Computed values

Task: estimate the r²SCAN result for AsCu5Mn (space group P4/mmm, No. 123).
Answer: volume of the conventional unit cell 95.68 Å³ and number of formula units Z 1

Task: estimate the PET-MAD-S 1.6 (machine-learned potential) result for AlHf2O8V (space group I-4, No. 82).
Answer: unit cell volume 245.9 Å³ and number of atoms in the cell 24

Task: estimate the MACE-MPA-0 (machine-learned potential) result for N5Ti2Zr3 (space group C2/m, No. 12).
Answer: unit-cell volume 225.4 Å³ and number of formula units Z 2

Q: What does MACE-MPA-0 (machine-learned potential) give for GePtZr (space group Pnma, No. 62)?
A: The cell volume V is 208.3 Å³ and the number of atoms in the cell is 12.

Q: What does PET-OMat-S (machine-learned potential) give for Ti4Tl3InSn4 (space group Cm)?
A: The volume of the unit cell (24 atoms) is 529.9 Å³ and the volume per atom is 22.08 Å³.

Q: What does r2SCAN+rVV10 give for C8H24AuIP2 (space group Cmcm, No. 63)?
A: The unit cell volume (144 atoms) is 1644 Å³.

Task: estimate the r²SCAN result for zinc-blende GaN (space group F-43m).
Answer: unit cell volume (8 atoms) 91.54 Å³ and volume per atom 11.44 Å³

Task: estimate the GGA-PBEsol result for Ga3O2Y6 (space group I4/mmm, No. 139).
Answer: unit cell volume 478.0 Å³ and number of formula units Z 2

Task: estimate the r²SCAN result for Cs3N3OTi2 (space group Pnma, No. 62).
Answer: unit cell volume (Z = 4) 835.9 Å³ and volume per atom 23.22 Å³

Q: What does SevenNet-l3i5 (machine-learned potential) give for C2Hf2OSZr2 (space group P2/m, No. 10)?
A: The volume of the unit cell is 224.4 Å³ and the number of formula units Z is 2.

Q: What does r²SCAN give for AuNiY (space group C2/m, No. 12)?
A: The cell volume (Z = 4) is 224.3 Å³.

Q: What does GGA-PBEsol give for BaCsRbS4Th (space group P2/m, No. 10)?
A: The cell volume (Z = 1) is 255.4 Å³.

Task: estimate the r2SCAN+rVV10 result for SmAuSb2 (space group P4/nmm).
Answer: unit-cell volume 196.6 Å³ and number of atoms in the cell 8

Task: estimate the GGA-PBEsol result for Zr3CAs (space group Cmcm).
Answer: unit-cell volume 335.9 Å³ and number of formula units Z 4

Q: What does r²SCAN give for WMnB (space group P4/m)?
A: The unit cell volume (12 atoms) is 133.2 Å³.

Q: What does PET-OMat-S (machine-learned potential) give for CaLa2O6V (space group R-3, No. 148)?
A: The unit cell volume (hexagonal axes) is 414.0 Å³, the number of formula units Z is 3 and the volume per atom is 13.80 Å³.